First-principles data

DFT (r2SCAN) predicts that HgPb2I4 (C2/m) has a lowest zone-centre optic mode frequency (negative when imaginary) of 15.59 1/cm.